Calculated properties

## Ba2MgPt4Sb3 in P-4m2, 121Sb Mössbauer spectrum
DFT (r2SCAN) results
average Mössbauer isomer shift (IS) referenced to InSb: 1.33 mm/s

## monoclinic Mg<sub>2</sub>Sb<sub>4</sub>Sr<sub>3</sub> in C2/m, monoclinic, 121Sb Mössbauer spectrum
r2SCAN+rVV10 results
average Mössbauer isomer shift (IS) referenced to InSb: 0.99 mm/s

## trigonal N<sub>2</sub>Sb<sub>3</sub>Sr<sub>9</sub> in P-3m1, trigonal, 121Sb Mössbauer spectrum
r2SCAN+rVV10 results
average Mössbauer isomer shift (IS) referenced to InSb: 1.42 mm/s

## tetragonal ordered SrAg<sub>2</sub>Sb<sub>1.5</sub>As<sub>0.5</sub> in P-4m2, tetragonal, 121Sb Mössbauer spectrum
r2SCAN+rVV10 results
average Mössbauer isomer shift (IS) referenced to InSb: 0.37 mm/s

## monoclinic Au<sub>2</sub>CaSb<sub>2</sub> in P2<sub>1</sub>/m, monoclinic, 121Sb Mössbauer spectrum
r2SCAN+rVV10 results
average Mössbauer isomer shift (IS) referenced to InSb: -0.50 mm/s

## tetragonal BiLa<sub>8</sub>Sb<sub>5</sub> in I-4, tetragonal, 121Sb Mössbauer spectrum
r2SCAN+rVV10 results
average Mössbauer isomer shift (IS) referenced to InSb: 1.29 mm/s

## Au4SnSb3 in Imm2, 121Sb Mössbauer spectrum
DFT (r2SCAN) results
average Mössbauer isomer shift (IS) referenced to InSb: -2.94 mm/s

## monoclinic Ni<sub>7</sub>Sb<sub>3</sub> in C2/m, monoclinic, 121Sb Mössbauer spectrum
DFT (r2SCAN) results
average Mössbauer isomer shift (IS) referenced to InSb: 2.34 mm/s